Formula	Symmetry	System	Theory	Remark	Formation energy with Fermi level in mid gap [eV]
Cs₂LiScCl₆	R3̄m, rhombohedral	substitutional barium impurity at the cesium site (Ba(Cs)), site 6c at 0 0 0.13, in the growth that favours it most	r²SCAN+rVV10 with HSE06 band edges	further charges may be stable	-1.45
FeSbSe	P2₁/c, monoclinic	substitutional fluorine impurity at the selenium site (F(Se)), in the growth that favours it most	r²SCAN with HSE06 band edges	-	2.12
Ba₂P₂Se₆	P2₁/c, monoclinic	vacancy on the barium sublattice (V(Ba)), in the growth that favours it most	r²SCAN+rVV10 with HSE06 band edges	-	0.31
Rb4Mg3H10	Cmce	Al on Mg's site, site 4a at 0 0 0, in equilibrium with the phases into which the crystal would decompose	r²SCAN with HSE06 band edges	further charges may be stable	-0.06